Calculated properties

Task: estimate the HSE06, with r2SCAN's spin-orbit correction result for Cl1 Hf3 N3 O1 (space group R$\bar{3}$m, #166) (wavelength: 248, thickness: 2000, diameter: 50, bias: 3, gap: HSE06, bands: semilocal).
Answer: calculated band gap in the photodiode 2.95 eV